Calculated properties

At the r²SCAN level, Cr2Co3Ir3 [P-6m2] shows a bare conduction-electron plasma energy E_p of 4.01 eV, a −Re(ε)/Im(ε) at a wavelength of 633 nm of 0.02, a solar absorptance at zero transmittance of 34 %, a light transmittance τ_v of a 10 nm layer of 9 %, a width of the energy range where the principal components of Re ε differ in sign of 0.00 eV and a mean imaginary part of the interband dielectric function from 800 to 2500 nm of 47.